Computed values

Calculations on Co2NiIrAl4 (R-3m) with r2SCAN yield an elastic constant (C11) of 349 GPa, an elastic constant (C12) of 109 GPa, an elastic constant (C13) of 88.4 GPa, an elastic constant (C33) of 377 GPa, an elastic constant (C44) of 97.6 GPa and an elastic constant (C14) of -30.2 GPa.

With r2SCAN, we obtain for monoclinic La8PdZn2 (No. 12) an elastic constant (C11) of 51.3 GPa, an elastic constant (C12) of 31.5 GPa, an elastic constant (C13) of 28.4 GPa, an elastic constant (C22) of 52.8 GPa, an elastic constant (C23) of 27.9 GPa and an elastic constant (C33) of 51.9 GPa.

With r²SCAN+U, we obtain for monoclinic sodium hexafluoronickelate(III) (No. 14) an elastic constant (C11) of 87.5 GPa, an elastic constant (C12) of 42.7 GPa, an elastic constant (C13) of 30.1 GPa, an elastic constant (C22) of 106 GPa, an elastic constant (C23) of 32.3 GPa and an elastic constant (C33) of 92.3 GPa.

With r2SCAN, we obtain for Rh6Al5Si (Immm) an elastic constant (C44) of 116 GPa, an elastic constant (C55) of 139 GPa and an elastic constant (C66) of 115 GPa.

Calculations on orthorhombic Sc3MnGa2 (No. 65) with r2SCAN yield an elastic constant (C44) of 68.3 GPa, an elastic constant (C55) of 69.2 GPa and an elastic constant (C66) of 18.5 GPa.

With r²SCAN+U, we obtain for triclinic Ba2Fe7O18 (No. 2) an elastic constant (C44) of 62.8 GPa, an elastic constant (C55) of 73.7 GPa, an elastic constant (C66) of 80.6 GPa, an elastic constant (C14) of 5.9 GPa, an elastic constant (C15) of -10.9 GPa and an elastic constant (C16) of -9.8 GPa.

With r2SCAN, we obtain for rhombohedral Ba2Mg3Zn (No. 166) an elastic constant (C11) of 39.1 GPa, an elastic constant (C12) of 17.1 GPa, an elastic constant (C13) of 17.8 GPa, an elastic constant (C33) of 34.7 GPa, an elastic constant (C44) of 12.5 GPa and an elastic constant (C14) of -0.5 GPa.

With r²SCAN+rVV10, we obtain for rhombohedral As16Te3 (No. 166) an elastic constant (C11) of 125 GPa, an elastic constant (C12) of 37.7 GPa, an elastic constant (C13) of 27.1 GPa, an elastic constant (C33) of 32.0 GPa, an elastic constant (C44) of 22.6 GPa and an elastic constant (C14) of 14.8 GPa.